Mn3SiC (space group Cmcm) by r2SCAN meta-GGA → ε2 at 3 eV excluding the intraband (Drude) term 12, ε2 at 5 eV excluding the intraband (Drude) term 10
C7H4Ag2O6S (space group P-1) by r²SCAN+rVV10 → elastic stiffness C44 2.2 GPa, elastic stiffness C55 18.3 GPa, elastic stiffness C66 9.8 GPa, elastic stiffness C14 -1.4 GPa, elastic stiffness C15 -9.0 GPa, elastic stiffness C16 12.0 GPa